PuAu$_2$Si$_2$ (plutonium gold silicide) (I4/mmm)
functional: r²SCAN
energy above the hull (EAH): 0.0 meV/atom
atomization energy per atom: 4.41 eV per atom
density of states at the Fermi level: 0.68 per eV per atom
γ$_{band}$: 8.00 mJ/(mol K²)
density: 12.32 g/cm^3
formation energy E$_f$ calculated with spin–orbit coupling (SOC): -0.525 eV per atom

BaAm2S4 (Pnma)
functional: r2SCAN+rVV10
energy above the hull (EAH): 1 meV/atom
atomization energy per atom: 5.00 eV per atom
density of states at the Fermi level: 0.51 per eV per atom
γ$_{band}$: 8.40 mJ/(mol K²)
density: 6.79 g/cm^3
formation energy E$_f$ calculated with spin–orbit coupling (SOC): -2.206 eV per atom

CaY4Zn5 (P4/mmm)
functional: r²SCAN
energy above the hull (EAH): 7 meV/atom
atomization energy per atom: 2.95 eV per atom
density of states at the Fermi level: 0.81 per eV per atom
γ$_{band}$: 19.1 mJ/(mol K²)
density: 5.22 g/cm^3

RuAl$_3$ intermetallic (Cmcm)
functional: r²SCAN
energy above the hull (EAH): 80 meV/atom
atomization energy per atom: 4.79 eV per atom
density of states at the Fermi level: 0.36 per eV per atom
γ$_{band}$: 3.40 mJ/(mol K²)
density: 5.05 g/cm^3